- Ta3Ti [No. 65]: PET-OMat-S (machine-learned potential) unit cell volume (Z = 2) 143.8 Å³, volume per atom 17.97 Å³
- ordered Co3Al0.5Ga0.5 [No. 123]: DFT (PBEsol) cell volume 87.53 Å³, number of atoms in the cell 8
- Sb [No. 194]: DFT (PBE) volume of the unit cell 54.59 Å³, number of atoms in the cell 2, volume per atom 27.29 Å³
- ordered Rb0.5Na0.5BaCl3 [No. 225]: DFT (PBEsol) volume of the conventional unit cell (40 atoms) 1225 Å³
- B1 InN: DFT (PBEsol) conventional cell volume 103.1 Å³, number of formula units Z 4
- Cu2InGaSeS3 [P1]: r2SCAN meta-GGA unit cell volume 165.0 Å³, number of formula units Z 1
- AlSc2Cu7Ba4O6 [No. 44]: r2SCAN meta-GGA cell volume (40 atoms) 671.2 Å³, volume per atom 16.78 Å³
- LaCuSnS3 [P21/m]: r2SCAN meta-GGA (remark: doubtful: it relaxed to a cell whose proportions differ from the given one's by over 8%) unit cell volume 297.3 Å³, number of formula units Z 2